First-principles data

compound  symmetry  method  result
tetragonal Mn3Ni12Au  P4/mmm  r²SCAN  volume of the unit cell 183.7 Å³; number of atoms in the cell 16
tetragonal CsAu2Sb  P4/nmm  r2SCAN+rVV10  volume of the unit cell 267.5 Å³; number of atoms in the cell 8
tetragonal TaPt  P4/nmm  PET-OMat-S (machine-learned potential)  volume of the unit cell 67.83 Å³; number of atoms in the cell 4
triclinic NaLi5Nb2Si8O24  P1  r²SCAN  volume of the unit cell 450.4 Å³; number of formula units Z 1
Co2NiRuSi8  Pmm2  GGA-PBE  volume of the unit cell 162.1 Å³; number of formula units Z 1; volume per atom 13.51 Å³
rutile-type RuO2  -  GGA-PBEsol  volume of the unit cell 61.67 Å³; number of atoms in the cell 6
K3Mg2PaO6  C2/m  r²SCAN  volume of the unit cell 341.3 Å³; number of atoms in the cell 24
orthorhombic ZrRhIn  Pnma  r²SCAN  volume of the unit cell (Z = 4) 232.3 Å³; volume per atom 19.36 Å³